DFT results

| formula | space group | system | theory | remark | result |
|---|---|---|---|---|---|
| trigonal TlMn₃S₆ | P3̄m1, trigonal | - | r2SCAN+rVV10 | - | bare conduction-electron plasma energy Ep 2.46 eV; smallest principal Drude plasma energy ħω_p 1.32 eV; lowest plasmon energy 6.85 eV; total solar absorptance of an opaque surface 57 %; daylight transmission at 10 nm thickness 36 %; bandwidth of hyperbolic dispersion 0.00 eV |
| orthorhombic Sr₂PdSn | Amm2, orthorhombic | - | r²SCAN | - | absorptive part of the interband relative permittivity at 0.5 eV 8.7; absorptive part of the interband relative permittivity at 0.75 eV 8.0; absorptive part of the interband relative permittivity at 1 eV 9.5; absorptive part of the interband relative permittivity at 1.25 eV 13; absorptive part of the interband relative permittivity at 1.5 eV 23; absorptive part of the interband relative permittivity at 2 eV 8.6 |
| monoclinic Cs₂B₂S₃O₁₃ | P2₁/c, monoclinic | - | r²SCAN | - | r²SCAN bandgap excluding SOC 6.82 eV |
| CuAl(SO4)2 | C2/m | - | r²SCAN | - | cell volume per atom 12.5 Å^3/atom |
| 2H-WSe2 | P63/mmc | N on Se's site next to a vacancy of Se | HSE06 | another spin is within 0.1 eV | magnetic moment (q = -1) 0 μ_B |
| monoclinic K₂MgP₂S₆ | P2₁/c, monoclinic | - | r2SCAN+rVV10 | - | valence-band separation Ev1 − Ev2 0.06 eV |
| hexagonal ZrPtGe | P6₃mc, hexagonal | - | r²SCAN | - | crystal density 10.48 g/cm3; energy above the lowest-energy combination of other phases 70 meV/atom; cohesive energy of the solid 6.14 eV per atom |
| orthorhombic Sc₃IrC₄ | Immm, orthorhombic | - | r2SCAN+SOC | The undoped crystal's own electrons and holes change the coefficient by 10 μV/K or more up to 10²¹ per cm³ at 300 K, up to 10²¹ at 600 K and up to 10²¹ at 900 K, and the second set's often at heavier doping and lower temperature too. Those values hang on the overlap, and on giving electrons and holes the same relaxation time. r2SCAN can close a real gap | σc/τ (undoped, 300 K) 51 ×10¹⁸ per Ω m s; σc/τ (undoped, 600 K) 52 ×10¹⁸ per Ω m s; σc/τ (undoped, 900 K) 53 ×10¹⁸ per Ω m s |
| NaSrScF6 | P-31c | - | r2SCAN shifted to the HSE06 gap | - | direct-transition absorption onset at α = 1 × 10⁴ cm⁻¹ 9.40 eV; calculated absorption onset energy minus bandgap 0.04 eV; direct-transition absorption onset at α = 10 × 10⁴ cm⁻¹ 9.45 eV; direct absorption coefficient at 589 nm 0.00 per μm; ideal solar cell efficiency η (thickness L = 0.5 μm, direct absorption) 0.0 % |
| ε-FeSi | P2₁3, cubic | dilute Co solute | r²SCAN | it replaces Fe; with a chemical potential of -0.26 eV for the replaced atom | solution energy referenced to the solute's elemental chemical potential -0.66 eV |
| GeSi5 | C222 | +1.5% biaxial strain in the (001) plane | Tersoff (force field) | - | cell volume per atom 20.7 Å^3/atom |
| amorphous Si38Ca35B27 oxynitride with 19% N | - | - | r2SCAN+rVV10 | a learned potential made the glass | constant-volume specific heat (harmonic approximation, 500 K) 0.965 J g⁻¹ K⁻¹; constant-volume specific heat (harmonic approximation, 600 K) 1.02 J g⁻¹ K⁻¹ |
| orthorhombic Y₃Mg₂Zr₂ | Cmmm, orthorhombic | - | r²SCAN | - | color coordinate L* 79; a* 1; b* coordinate in CIELAB colour space 1; chroma in the CIE L*a*b* colour space 1 |
| hexagonal PdAlO₂ | P6₃/mmc, hexagonal | - | PBEsol | - | ΔEf -2.06 eV per atom |
| CH/CdI₂ bilayer | - | - | r2SCAN+rVV10 with HSE06 band edges | this method failed a lab check: barrier for holes | ΔEv (CdI₂ relative to CH) -1.30 eV |
| CaMg2NpO6 | R3 | - | r²SCAN | - | conduction-band density-of-states effective mass 22 m_e; NC (300 K) 2.7e+21 cm⁻³; energy separation to the next conduction band of the same spin 0.00 eV; absolute energy difference between the majority- and minority-spin conduction band edges 0.12 eV; effective hole mass for density of states calculations 27 m_e; valence band effective density of states Nv at 300 K 3.6e+21 cm⁻³ |